GGA-PBEsol run on Ga2AlIn3P3Sb3 [No. 159] finished: enthalpy of formation = -0.2 eV atom⁻¹
revTPSS run on GaMn2Mo3N [No. 227] finished: enthalpy of formation = -0.3 eV atom⁻¹
r²SCAN run on YZrPt6 [P4/mmm] finished: enthalpy of formation = -1.1 eV atom⁻¹
r²SCAN run on Ga2MgSiAs4 [No. 121] finished: enthalpy of formation = -0.4 eV atom⁻¹
r²SCAN run on Li2CdZnP2 [R3m] finished: enthalpy of formation = -0.6 eV atom⁻¹
HSE run on Sr5Ta3SbO15 [P3m1] finished: enthalpy of formation = -2.9 eV atom⁻¹
r2SCAN+rVV10 run on CeRbSiS4 [No. 4] finished: enthalpy of formation = -1.7 eV atom⁻¹
r2SCAN+rVV10 run on C8H12CuN2O8S2 [P21/c] finished: enthalpy of formation = -0.6 eV atom⁻¹